Simulation summary

Within r2SCAN, Ni2 Pt1 Ru1 in P4/mmm is found to have a mean Bader charge on nickel atoms of 0.20 e, a mean Bader charge on ruthenium atoms of 0.00 e and a mean Bader charge on platinum atoms of -0.40 e. Within r2SCAN, Ca2 Ir4 Mg1 P3 in P-4m2 is found to have a mean Bader charge on calcium atoms of 1.41 e, a mean Bader charge on magnesium atoms of 1.59 e, a mean Bader charge on iridium atoms of -0.87 e and a mean Bader charge on phosphorus atoms of -0.30 e. Within r2SCAN, Mn3CoAsP3 in Pm is found to have a mean Bader charge on manganese atoms of 0.73 e, a mean Bader charge on cobalt atoms of 0.20 e, a mean Bader charge on arsenic atoms of -0.43 e and a mean Bader charge on phosphorus atoms of -0.65 e. Within r2SCAN, MgZrIn in Amm2 is found to have a mean Bader charge on magnesium atoms of 1.22 e, a mean Bader charge on zirconium atoms of 0.38 e and a mean Bader charge on indium atoms of -1.61 e. As1 Pt3 Sr1 in I4mm was studied in r2SCAN, where its mean Bader charge on strontium atoms equals 1.43 e, its mean Bader charge on platinum atoms equals -0.53 e and its mean Bader charge on arsenic atoms equals 0.16 e. Mg5Zn3 in I4/mcm was studied in r2SCAN, where its mean Bader charge on magnesium atoms equals 1.40 e and its mean Bader charge on zinc atoms equals -2.33 e. Fe4 Hf5 Mo1 in P4/mmm was studied in r2SCAN, where its mean Bader charge on hafnium atoms equals 1.21 e, its mean Bader charge on molybdenum atoms equals -1.07 e and its mean Bader charge on iron atoms equals -1.25 e. Within r2SCAN, Cr1 Ti4 Zn3 in P4/mmm is found to have a mean Bader charge on titanium atoms of 1.08 e, a mean Bader charge on chromium atoms of -1.05 e and a mean Bader charge on zinc atoms of -1.09 e. La2Mg2Ag9In in C222 was studied in r2SCAN, where its mean Bader charge on lanthanum atoms equals 1.53 e, its mean Bader charge on magnesium atoms equals 1.53 e, its mean Bader charge on silver atoms equals -0.66 e and its mean Bader charge on indium atoms equals -0.15 e. Within r2SCAN, SrGeOSe2 in P212121 is found to have a mean Bader charge on strontium atoms of 1.59 e, a mean Bader charge on germanium atoms of 1.69 e, a mean Bader charge on oxygen atoms of -1.33 e and a mean Bader charge on selenium atoms of -0.97 e. Ag1 Ba5 Sr2 in Pbam was studied in r2SCAN, where its mean Bader charge on barium atoms equals 0.27 e, its mean Bader charge on strontium atoms equals 0.31 e and its mean Bader charge on silver atoms equals -1.86 e. CaNi3Al2 in P6/mmm was studied in r2SCAN, where its mean Bader charge on calcium atoms equals 1.36 e, its mean Bader charge on nickel atoms equals -1.46 e and its mean Bader charge on aluminum atoms equals 1.51 e. Within r2SCAN, BaSrBiO4 in I4mm is found to have a mean Bader charge on barium atoms of 1.55 e, a mean Bader charge on strontium atoms of 1.62 e, a mean Bader charge on bismuth atoms of 2.19 e and a mean Bader charge on oxygen atoms of -1.34 e. Ba4 Sb4 Ti1 in P4_2/nmc was studied in r²SCAN+rVV10, where its mean Bader charge on barium atoms equals 1.32 e, its mean Bader charge on titanium atoms equals 1.25 e and its mean Bader charge on antimony atoms equals -1.64 e. Within r²SCAN+rVV10, C24H36N2NiO8 in P1 is found to have a mean Bader charge on nitrogen atoms of -1.06 e, a mean Bader charge on hydrogen atoms of 0.15 e, a mean Bader charge on nickel atoms of 1.27 e, a mean Bader charge on carbon atoms of 0.23 e and a mean Bader charge on oxygen atoms of -1.24 e. Ga2 Mn1 Pt9 in P4/mmm was studied in r2SCAN, where its mean Bader charge on manganese atoms equals 1.13 e, its mean Bader charge on platinum atoms equals -0.35 e and its mean Bader charge on gallium atoms equals 1.00 e. Cu2 Mn1 Ni1 in I4/mmm was studied in r2SCAN, where its mean Bader charge on manganese atoms equals 0.67 e, its mean Bader charge on nickel atoms equals -0.30 e and its mean Bader charge on copper atoms equals -0.18 e. C12H12Na2O14Rb2 in P-1 was studied in r²SCAN+rVV10, where its mean Bader charge on rubidium atoms equals 0.90 e, its mean Bader charge on sodium atoms equals 0.90 e, its mean Bader charge on hydrogen atoms equals 0.25 e, its mean Bader charge on carbon atoms equals 0.94 e and its mean Bader charge on oxygen atoms equals -1.27 e. Within r2SCAN, Ir1 Mo1 Si1 in Pnma is found to have a mean Bader charge on molybdenum atoms of 0.81 e, a mean Bader charge on iridium atoms of -1.72 e and a mean Bader charge on silicon atoms of 0.91 e. SrPt(PO4)2 in C2/m was studied in r2SCAN, where its mean Bader charge on strontium atoms equals 1.73 e, its mean Bader charge on platinum atoms equals 1.83 e, its mean Bader charge on phosphorus atoms equals 3.86 e and its mean Bader charge on oxygen atoms equals -1.41 e. C3 V2 Zr2 in C2/m was studied in r2SCAN, where its mean Bader charge on zirconium atoms equals 1.75 e, its mean Bader charge on vanadium atoms equals 1.22 e and its mean Bader charge on carbon atoms equals -1.98 e. Within r2SCAN, Ag1 Ca5 Pd2 in I4/mcm is found to have a mean Bader charge on calcium atoms of 1.25 e, a mean Bader charge on palladium atoms of -1.96 e and a mean Bader charge on silver atoms of -2.27 e. V3W2Mo in Cmmm was studied in r2SCAN, where its mean Bader charge on vanadium atoms equals 0.60 e, its mean Bader charge on tungsten atoms equals -0.67 e and its mean Bader charge on molybdenum atoms equals -0.47 e. Ca2 Pd4 Sn3 Zn1 in P-4m2 was studied in r2SCAN, where its mean Bader charge on calcium atoms equals 1.46 e, its mean Bader charge on palladium atoms equals -0.90 e, its mean Bader charge on zinc atoms equals 0.22 e and its mean Bader charge on tin atoms equals 0.16 e. Pt3 Ti2 Zn1 in C2/m was studied in r2SCAN, where its mean Bader charge on titanium atoms equals 1.50 e, its mean Bader charge on platinum atoms equals -1.13 e and its mean Bader charge on zinc atoms equals 0.40 e. Ir1 La3 Pd1 in C2/m was studied in r2SCAN, where its mean Bader charge on lanthanum atoms equals 1.20 e, its mean Bader charge on iridium atoms equals -2.00 e and its mean Bader charge on palladium atoms equals -1.60 e. RbZn2(BO3)Br2 in R32 was studied in r2SCAN, where its mean Bader charge on rubidium atoms equals 0.85 e, its mean Bader charge on zinc atoms equals 1.30 e, its mean Bader charge on boron atoms equals 2.42 e, its mean Bader charge on oxygen atoms equals -1.49 e and its mean Bader charge on bromine atoms equals -0.70 e. Mn1 Pt1 Ru1 Ta1 in Pmmm was studied in r2SCAN, where its mean Bader charge on tantalum atoms equals 1.41 e, its mean Bader charge on manganese atoms equals 0.71 e, its mean Bader charge on ruthenium atoms equals -0.72 e and its mean Bader charge on platinum atoms equals -1.40 e. Within r2SCAN, In2 Mg1 Sr1 Zn1 in I-4m2 is found to have a mean Bader charge on strontium atoms of 1.37 e, a mean Bader charge on magnesium atoms of 1.40 e, a mean Bader charge on zinc atoms of -0.38 e and a mean Bader charge on indium atoms of -1.20 e. Within r2SCAN, ordered Ta0.25Nb0.75Mo in Pmmm is found to have a mean Bader charge on tantalum atoms of 0.52 e, a mean Bader charge on niobium atoms of 0.58 e and a mean Bader charge on molybdenum atoms of -0.57 e. Nb13 Ti3 in Amm2 was studied in r2SCAN, where its mean Bader charge on titanium atoms equals 0.82 e and its mean Bader charge on niobium atoms equals -0.19 e. Li1 S2 Sn1 Tl1 in C2/m was studied in r²SCAN+rVV10, where its mean Bader charge on lithium atoms equals 0.87 e, its mean Bader charge on thallium atoms equals 0.59 e, its mean Bader charge on tin atoms equals 0.90 e and its mean Bader charge on sulfur atoms equals -1.18 e.